Calculated properties

crystal  space group  case  functional  remark  result  experimental value
KSb2  C2/m  -  HSE06 + SOC  -  intrinsic Seebeck coefficient at 600 K with DOS scattering -524 μV/K; intrinsic Seebeck coefficient at 900 K with DOS scattering -346 μV/K  -
Sc5AgIn2  No. 65  -  r²SCAN  -  shear modulus μ 38 GPa; elastic modulus (E) 98 GPa  -
Sr(NO2)2·H2O  No. 4  -  r²SCAN  -  energy above the convex hull 103 meV per atom; cohesive energy of the solid 4.15 eV per atom; density 2.65 g/cc  Sr(NO2)2(H2O) (phase not stated): density 2.408 g/cm³ (273 K)
zinc-blende InP  F-43m  Sn on In's site next to a vacancy of In  r²SCAN  Sn_In–v_In can rearrange into a lower defect  lowest energy found relative to the nearest-neighbour configuration for defects 5.91 Å apart in charge state -2 0.26 eV  -
Pm-3m SrMg(100) on P63/mmc BaAgSb(10-10)  -  -  r²SCAN+rVV10  -  shortest distance across the interface 2.77 Å; interfacial dipole -0.14 eV  -
ThNiSn  F-43m  electrons  r²SCAN + SOC  The undoped crystal's own electrons and holes change the coefficient by 10 μV/K or more up to 10¹⁹ per cm³ at 300 K, up to 10²⁰ at 600 K and up to 10²⁰ at 900 K, and the second set's often at heavier doping and lower temperature too. Those values hang on the gap, and on giving electrons and holes the same relaxation time. HSE06 gives these bands a gap of 0.20 eV  thermopower at 300 K for a doping level of 1e+18 cm⁻³ -128 μV/K; thermopower at 300 K for a doping level of 1e+19 cm⁻³ -332 μV/K; thermopower at 300 K for a doping level of 1e+20 cm⁻³ -178 μV/K; thermopower at 300 K for a doping level of 1e+21 cm⁻³ -53 μV/K  -
InGa2Al3As6  P3m1  -0.8% uniaxial strain along [11-20]  HSE06  doubtful: the cell may not be fully relaxed  E_strain 0.672 meV per atom; uniaxial tensile stress (negative in compression) -1.127 GPa  -
Sc3MnNi2  No. 123  -  r²SCAN  -  shear modulus μ 47.0 GPa; elastic modulus (E) 120 GPa; ν 0.28; density 5.05 g/cc; bulk modulus B 88.4 GPa; universal anisotropy index (5G_V/G_R + K_V/K_R − 6) 0.15  -